Calculated properties

With r²SCAN, we obtain for SrLu2F8 in C2/m (remark: has imaginary modes; without LO-TO splitting) a highest Γ-point phonon frequency of 472 cm^-1.
With PBEsol+DMFT, we obtain for Zr2CoSi3 in P63/mmc a largest screened d-shell local moment in the paramagnetic phase of 0.100 μB, a largest instantaneous d-shell magnetic moment of 1.368 μB and an effective mass enhancement of 1.096.